DFT results

Ga6P3AsSb2 (space group No. 156); DFT-PBEsol; volume of the unit cell (12 atoms): 279.1 Å³
CrHfAs2 (space group No. 164); r²SCAN+rVV10; cell volume V: 73.07 Å³; number of atoms in the cell: 4
Pd8AgAu (space group No. 10); SevenNet-0 (machine-learned potential); cell volume V: 159.4 Å³; number of formula units Z: 1
Sn6O (space group No. 163); DFT-PBEsol; volume of the unit cell (14 atoms): 322.5 Å³; volume per atom: 23.03 Å³
La2PdAs (space group Cmcm); MACE-MPA-0 (machine-learned potential); unit cell volume: 450.5 Å³; number of formula units Z: 4
Cu2HgGeS2Se2 (space group Fmm2); hybrid DFT (HSE06); cell volume (Z = 4): 697.1 Å³
SnTaF6 (space group Fm-3m); r²SCAN+rVV10; unit cell volume: 674.6 Å³; number of atoms in the cell: 32; volume per atom: 21.08 Å³
Ru2MnGe (space group No. 225); r²SCANh; cell volume (Z = 4): 212.5 Å³
Li2BiNbO6 (space group No. 146); DFT-PBEsol; cell volume V (hexagonal axes): 330.7 Å³; number of atoms in the cell: 30
Ti4ZrFe5 (space group No. 123); MACE-MPA-0 (machine-learned potential); conventional cell volume: 135.2 Å³; number of formula units Z: 1
TiWGe (space group No. 129); DFT-PBEsol; unit cell volume: 95.23 Å³; number of formula units Z: 2; volume per atom: 15.87 Å³
HfSiO4 (space group P2); DFT (r2SCAN); unit cell volume (Z = 3): 331.7 Å³
RhIr2Te4Se2 (space group No. 12); DFT-PBEsol; unit-cell volume (18 atoms): 394.2 Å³
ScMg2Au2Zn2 (space group No. 166); DFT (r2SCAN); cell volume V (hexagonal axes, 21 atoms): 380.7 Å³
Mg3ZrPt2 (space group No. 26); DFT (r2SCAN); cell volume (12 atoms): 223.9 Å³
C40 vanadium disilicide; optB86b-vdW; conventional cell volume (Z = 3): 114.3 Å³
PbZnH6F12 (space group No. 148); r²SCAN+rVV10; cell volume V (hexagonal axes, Z = 3): 708.0 Å³
TiMo2Mn (space group No. 216); MACE-MPA-0 (machine-learned potential); unit cell volume (Z = 4): 235.0 Å³
PbHg2SnS4 (space group No. 47); DFT-PBEsol; conventional cell volume (8 atoms): 178.5 Å³
Cu2ZnGeS3Te (space group No. 8); DFT-PBEsol; volume of the conventional unit cell (16 atoms): 320.5 Å³
Ti2TaMoCo12 (space group No. 42); DFT-PBEsol; volume of the conventional unit cell (64 atoms): 722.6 Å³
Ta3Rh2Pt3 (space group No. 71); DFT (r2SCAN); unit cell volume (Z = 2): 249.6 Å³; volume per atom: 15.60 Å³
Y3CBi (space group Pm-3m); r²SCAN+rVV10; volume of the unit cell (5 atoms): 117.6 Å³
Al5GaTe6 (space group Cm); r²SCAN+D3(BJ); conventional cell volume (Z = 2): 752.1 Å³
Ag2InAlSe4 (space group I-4); DFT-PBEsol; volume of the unit cell: 410.1 Å³; number of formula units Z: 2
Mg2PtZn (space group No. 194); hybrid DFT (HSE06); cell volume (8 atoms): 143.0 Å³
ordered Al0.5In0.5S (space group No. 166); DFT-PBEsol; volume of the unit cell (hexagonal axes, 12 atoms): 238.0 Å³; volume per atom: 19.84 Å³
NaLaZr2O6 (space group No. 44); DFT-PBEsol; cell volume V (20 atoms): 267.2 Å³
Pd5Zn4Al (space group P4/mmm); DFT-PBEsol; volume of the unit cell: 137.7 Å³; number of formula units Z: 1; volume per atom: 13.77 Å³
NaCuGaS3 (space group No. 44); PBE+D4; volume of the conventional unit cell (Z = 2): 217.1 Å³
GST124 (space group No. 160); rVV10; cell volume V (hexagonal axes): 698.2 Å³; number of atoms in the cell: 21
Sc2PS (space group No. 123); DFT (LDA); volume of the conventional unit cell: 68.59 Å³; number of atoms in the cell: 4